Calculated properties

- Ag3InTiTe4 in P-43m: r2SCAN+rVV10 (remark: has imaginary modes; without LO-TO splitting) top optical phonon 263 cm⁻¹
- ordered BeS0.2Te0.8 in R3m, -1% biaxial strain in the (10-10) plane: HSE06 (remark: without LO-TO splitting) top optical phonon 611 cm⁻¹
- LuCuSe2 in P3m1, on the lattice of CuGaSe2: PBEsol (remark: without LO-TO splitting) top optical phonon 234 cm⁻¹
- PTeSe in C2/m: PET-OMAD-S (machine-learned potential) (remark: without LO-TO splitting) top optical phonon 338 cm⁻¹